Computed values

Sr4Ir0.5Rh0.5O6 (R-3c), random alloy by DFT-r2SCAN -> average magnitude of the local Ir spin moment (atomic spheres) 0.70 μB, average magnitude of the local Rh spin moment (atomic spheres) 0.19 μB, average magnitude of the local O spin moment (atomic spheres) 0.06 μB
Si0.733Tc0.267C (F-43m, cubic), statistically disordered mixed crystal by DFT-r2SCAN -> average magnitude of the local Tc spin moment (atomic spheres) 0.34 μB
Ni0.667Co2.333V2O8 (Cmce, orthorhombic), statistically disordered mixed crystal by r2SCAN+U -> average magnitude of the local Co spin moment (atomic spheres) 2.58 μB, average magnitude of the local Ni spin moment (atomic spheres) 1.68 μB, average magnitude of the local V spin moment (atomic spheres) 0.10 μB